hafnium zirconate (HfZrO₄) in Pc, W-on-Hf substitution adjacent to a Sc-on-Hf substitution, modeled as an ordered alloy by r²SCAN (remark: some electrons of Sc_Hf–W_Hf(-5) may be the host's own; some electrons of W_Hf(-4) may be the host's own) -> binding energy (positive if they attract) (Sc_Hf(-1) + W_Hf(-4) → Sc_Hf–W_Hf(-5)) -0.37 eV